MACE-MPA-0 (machine-learned potential) predicts that tetragonal Mo$_{2}$IrRh (I4/mmm) has an arithmetic mean of the Voigt and Reuss shear moduli of 171.7 GPa, an E$_{VRH}$ of 435.1 GPa, a stiffness matrix element C11 of 477.7 GPa, a stiffness matrix element C12 of 242.5 GPa, a stiffness matrix element C13 of 205.3 GPa and a stiffness matrix element C33 of 541.8 GPa.